Simulation summary

Al₂PAs (P4̄m2, no. 115); PBE; unit cell volume 88.61 Å³; number of formula units Z 1
CaPdAuGa2 (I-4m2); PBEsol; unit cell volume (Z = 2) 192.1 Å³
Al₂CS (P4̄m2, no. 115); PBEsol; volume of the conventional unit cell (Z = 1) 60.72 Å³
SrMgPtGe₂ (I4̄m2, no. 119); r2SCAN+SOC; unit cell volume 204.4 Å³; number of formula units Z 2
Zn(IO₃)Cl (R3, no. 146); r2SCAN+rVV10; unit cell volume (hexagonal axes, 18 atoms) 393.7 Å³
ZrSi₄C₅ (P3m1, no. 156); GFN1-xTB (tight binding); conventional cell volume (10 atoms) 123.7 Å³
Rb4Ac3PuS8 (R-3m); r2SCAN+rVV10; conventional cell volume (hexagonal axes, 48 atoms) 1512 Å³
LiO₃ (Imm2, no. 44); vdW-DF-cx; unit cell volume 75.85 Å³; number of atoms in the cell 8